Simulation summary

compound; space group; method; density of states at the Fermi level [per eV per atom]
GaIrMgPd; Pmmm; r2SCAN meta-GGA; 0.28
Ge₄InPd₂Y₄; C2/m; r2SCAN meta-GGA; 0.26
ordered Hf₀.₂₅Zr₀.₇₅W₂; R3m; r2SCAN meta-GGA; 0.40
MoSiTi₂; P4/mmm; r2SCAN meta-GGA; 0.38
AuSb₃Zr₅; P6₃/mcm; r2SCAN meta-GGA; 0.40
TaWMo6; P4/mmm; r2SCAN meta-GGA; 0.41
C₃CrLa₃; Cmcm; r2SCAN meta-GGA; 0.33
Cu₃Mn₄S₈; Cm; r2SCAN meta-GGA; 0.23
Ga₂GeSr₅; I4/mcm; r2SCAN meta-GGA; 0.48
AuCoLa₂; R3̄m; r2SCAN meta-GGA; 0.41
ordered LaPd₂Sb₀.₅As₁.₅; P4̄m2; r2SCAN meta-GGA; 0.45
BTiV; Cmcm; r2SCAN meta-GGA; 0.75
NaAg2Cd4; I4/mmm; r2SCAN meta-GGA; 0.35
AuCa₆Rh₂; Immm; r2SCAN meta-GGA; 0.49
La3Rh2Ga9; Immm; r2SCAN meta-GGA; 0.35
Y6PtSe3S2; C2/m; r2SCAN meta-GGA; 0.45